DFT results

Crystal & Symmetry & Theory & Result \\
\hline
InB$_{3}$N$_{4}$ & Cm, No. 8 & PET-OMat-S (machine-learned potential) & volume of the unit cell 141.0 Å³; number of formula units Z 2 \\
Sc$_{4}$CoCu$_{2}$Ga & R-3m, No. 166 & r2SCAN+rVV10 & volume of the unit cell (hexagonal axes, Z = 3) 400.1 Å³; volume per atom 16.67 Å³ \\
HfZrNbN$_{2}$ & R3m, No. 160 & PET-OMat-S (machine-learned potential) & volume of the unit cell (hexagonal axes) 205.6 Å³; number of formula units Z 3 \\
PbTi$_{2}$O$_{5}$ & C2, No. 5 & DFT-HSE06 & volume of the unit cell (48 atoms) 591.7 Å³ \\
Fe$_{2}$CoPd$_{3}$ & P4/mmm, No. 123 & SevenNet-l3i5 (machine-learned potential) & volume of the unit cell (Z = 1) 83.41 Å³ \\
AlB2-type NbB2 & P6/mmm & DFT-r2SCAN & volume of the unit cell 27.67 Å³; number of formula units Z 1 \\
BaMg$_{2}$F$_{6}$ & P4/mmm, No. 123 & DFT-r2SCAN & volume of the unit cell (9 atoms) 129.8 Å³ \\
CdHgS$_{2}$ & P3m1, No. 156 & PET-OMAD-S (machine-learned potential) & volume of the unit cell 200.2 Å³; number of formula units Z 2 \\
ZrGaAl2 & Fmmm & MACE-MPA-0 (machine-learned potential) & volume of the unit cell 275.8 Å³; number of formula units Z 4; volume per atom 17.24 Å³ \\
Pt$_{4}$NbW$_{3}$ & I4/mmm, No. 139 & DFT-r2SCAN & volume of the unit cell 247.6 Å³; number of formula units Z 2 \\
GeScSbSe$_{4}$ & I-4m2, No. 119 & PET-OMAD-S (machine-learned potential) & volume of the unit cell 339.2 Å³; number of atoms in the cell 14 \\
InGa$_{2}$AuAs$_{4}$ & Pmm2, No. 25 & DFT-PBEsol & volume of the unit cell (Z = 1) 193.6 Å³ \\